Computed values

Q: What does r²SCAN shifted to the HSE06 gap give for KBaCuH4 (P21/m)?
A: The refractive index at 589 nm (along c) is 1.94, the refractive index at 589 nm (along b) is 2.01 and the refractive index at 589 nm (perpendicular to the bc plane) is 2.03.

Task: estimate the r²SCAN shifted to the HSE06 gap result for rhombohedral Y<sub>3</sub>Mg<sub>2</sub>Sb<sub>3</sub>O<sub>14</sub> (R-3m, #166).
Answer: refractive index at 589 nm (across c) 1.91 and refractive index at 589 nm (along c) 1.93

Q: What does r²SCAN shifted to the HSE06 gap give for monoclinic Ba<sub>4</sub>YNp<sub>3</sub>O<sub>12</sub> (C2/m, #12)?
A: The refractive index at 589 nm (at 10° from a) is 2.07, the refractive index at 589 nm (at 46° from c) is 2.11 and the refractive index at 589 nm (at 42° from b) is 2.23.

Task: estimate the r²SCAN+rVV10 shifted to the HSE06 gap result for tetragonal AgIn<sub>4</sub>AlSe<sub>8</sub> (P-42m, #111).
Answer: refractive index at 589 nm (across c) 2.78 and refractive index at 589 nm (along c) 2.96

Task: estimate the r²SCAN+rVV10 shifted to the HSE06 gap result for C18H9BO3 (C2/c).
Answer: refractive index at 589 nm (at 22° from c) 1.56, refractive index at 589 nm (along b) 2.28 and refractive index at 589 nm (at 42° from a) 2.29

Q: What does r²SCAN+rVV10 shifted to the HSE06 gap give for monoclinic C<sub>7</sub>H<sub>7</sub>NO<sub>2</sub> (P2<sub>1</sub>, #4)?
A: The refractive index at 589 nm (at 29° from a) is 1.50, the refractive index at 589 nm (at 26° from c) is 1.92 and the refractive index at 589 nm (along b) is 1.92.

Q: What does r²SCAN shifted to the HSE06 gap+SOC give for monoclinic Cs<sub>2</sub>K<sub>2</sub>PuO<sub>6</sub> (C2/m, #12)?
A: The refractive index at 589 nm (at 5° from a) is 1.89, the refractive index at 589 nm (nearly perpendicular to the ab plane) is 1.92 and the refractive index at 589 nm (along b) is 1.93.

Task: estimate the r²SCAN+rVV10 shifted to the HSE06 gap result for triclinic C<sub>24</sub>H<sub>27</sub>N<sub>3</sub>O<sub>8</sub>SZn (P1, #1).
Answer: refractive index at 589 nm (at 42° from b) 1.61, refractive index at 589 nm (at 16° from a) 1.82 and refractive index at 589 nm (at 49° from b) 2.09